Simulation summary

[vdW-DF-C09] rhombohedral Li4Fe3CoSe8 (R-3m, No. 166) (remark: another spin order may be lower): total spin moment = 2.99 μB per formula unit